Calculated properties

According to DFT-r2SCAN, Gd₂Si₂O₇ in P4₁2₁2, No. 92 has a unit cell volume of 554.0 Å³, a number of atoms in the cell of 44 and a volume per atom of 12.59 Å³.
At the DFT-PBEsol level, Sn₃Ge₂ (tin germanide) in Imm2, No. 44 shows a unit cell volume of 592.0 Å³ and a number of formula units Z of 4.
According to DFT-r2SCAN, Fr2LuAgI2Br4 in I4/mmm has a unit cell volume (20 atoms) of 765.4 Å³.
According to DFT-r2SCAN, ZrTiNbPd in Cmm2 has a unit cell volume (Z = 2) of 143.0 Å³.
At the DFT-r2SCAN level, W3Ta5 in Cmm2 shows a unit cell volume (16 atoms) of 274.9 Å³ and a volume per atom of 17.18 Å³.
At the DFT-r2SCAN level, Hf₃Zr₅N (hafnium zirconium nitride) in P3m1, No. 156 shows a unit cell volume (9 atoms) of 188.5 Å³ and a volume per atom of 20.94 Å³.
At the vdW-DF-cx level, CsCl-type SnSb in Pm-3m shows a unit cell volume (2 atoms) of 53.45 Å³.
According to DFT-PBEsol, Ti₃S (titanium sulfide) in Cmcm, No. 63 has a unit cell volume (16 atoms) of 232.8 Å³ and a volume per atom of 14.55 Å³.